First-principles data

We ran r2SCANh on Lu12TaSb3O28 [C2/m] and found that its unit cell volume (Z = 2) is 1104 Å³.